Calculated properties

C15 Al2Sc (Fd-3m, cubic) by MACE-MPA-0 (machine-learned potential) => cell volume 438.9 Å³, number of atoms in the cell 24, volume per atom 18.29 Å³
NaLi2Cl3 (sodium lithium chloride) (P21/c, monoclinic) by GGA-PBEsol => volume of the unit cell (Z = 4) 528.0 Å³
BaO6SiTe (P312, trigonal) by r²SCAN => unit cell volume (9 atoms) 125.6 Å³
Bi2Sb2Te7 (R-3m) by r2SCAN+D4 => cell volume V (hexagonal axes, 33 atoms) 1112 Å³, volume per atom 33.71 Å³
GeSi4Sn3 (R3m, rhombohedral) by GFN1-xTB (tight binding) => volume of the unit cell (hexagonal axes) 624.4 Å³, number of atoms in the cell 24
CuZn2GaS4 (copper zinc gallium sulfide) (I-42m, tetragonal) by r2SCANh => cell volume V 305.1 Å³, number of formula units Z 2
Pd-Al compound Pd3Al (I4/mmm, tetragonal) by r²SCAN => unit cell volume 116.8 Å³, number of atoms in the cell 8, volume per atom 14.60 Å³
CaVMnP2 (calcium vanadium manganese phosphide) (I-4m2, tetragonal) by GGA-PBEsol (remark: doubtful) => cell volume V 156.6 Å³, number of formula units Z 2
Li3Sn (Fm-3m) by PET-MAD-S 1.6 (machine-learned potential) => unit-cell volume (Z = 4) 281.9 Å³
Al2As2BaO7 (R32, rhombohedral) by r²SCAN => unit-cell volume (hexagonal axes, Z = 3) 590.0 Å³
BrClV (Cm, monoclinic) by MACE-MPA-0+D3(BJ) (machine-learned potential) (remark: doubtful) => unit cell volume 138.3 Å³, number of atoms in the cell 6
BiGa3N2 (I-4m2, tetragonal) by GGA-PBE => unit cell volume 211.1 Å³, number of formula units Z 2, volume per atom 17.60 Å³
HgMg2SSe2 (Cmc21, orthorhombic) by GGA-PBEsol => volume of the unit cell (Z = 4) 619.9 Å³
Li2TaNb5O16 (lithium tantalum niobium oxide) (P1, triclinic) by r²SCAN => conventional cell volume 275.6 Å³, number of formula units Z 1
Ca6Ag16N (Im-3m) by r²SCAN => conventional cell volume 936.1 Å³, number of formula units Z 2
BiRe2O6 (bismuth rhenium oxide) (C2/c, monoclinic) by r²SCAN => unit cell volume (Z = 4) 438.1 Å³
TaP (P-6m2) by GGA-PBE => cell volume (2 atoms) 31.93 Å³
Ti5Al3Bi (I4/mmm) by r²SCAN => cell volume 629.3 Å³, number of atoms in the cell 36, volume per atom 17.48 Å³
Cs-Rb-K-Bi compound CsRbKBi (F-43m, cubic) by GGA-PBEsol => unit cell volume 689.4 Å³, number of formula units Z 4
Hf-Pt-Pd-Cu compound HfPtPdCu (I-4m2, tetragonal) by AM05 => cell volume V 119.8 Å³, number of formula units Z 2
Br3ClTi (P2, monoclinic) by PET-MAD-S 1.6+D3(BJ) (machine-learned potential) => unit cell volume 285.3 Å³, number of atoms in the cell 10
CrMn3Ni2 (Amm2) by rMS-RPBEl => volume of the unit cell 126.3 Å³, number of formula units Z 2, volume per atom 10.52 Å³
BaSrRhO3 (C2/m) by r²SCAN => unit cell volume (24 atoms) 387.6 Å³, volume per atom 16.15 Å³
BrNbSe (C2/m, monoclinic) by r²SCAN => unit-cell volume 921.6 Å³, number of formula units Z 12
Al2As5BIn2 (R3m, rhombohedral) by GGA-PBEsol => unit cell volume (hexagonal axes, Z = 3) 691.3 Å³
AgMnSe2 (silver manganese selenide) (I-42d, tetragonal) by r²SCAN (remark: not the ground state) => unit cell volume 400.7 Å³, number of formula units Z 4
Ca2F2O (P-3m1, trigonal) by r²SCAN => unit cell volume (5 atoms) 67.99 Å³
MnC5O5I (Cmcm) by r2SCAN+U+rVV10 => volume of the conventional unit cell 818.4 Å³, number of formula units Z 4
Li2RhBeP2 (lithium rhodium beryllium phosphide) (P-4m2, tetragonal) by r²SCAN => cell volume V 81.30 Å³, number of formula units Z 1
AuSnSb (Pmn21) by r2SCAN+rVV10 => cell volume 152.5 Å³, number of formula units Z 2, volume per atom 25.42 Å³
InSiSe3 (R-3) by r²SCAN => unit cell volume (hexagonal axes, Z = 6) 785.1 Å³
MgRu2P (Cmcm) by r²SCAN => conventional cell volume 228.2 Å³, number of formula units Z 4, volume per atom 14.26 Å³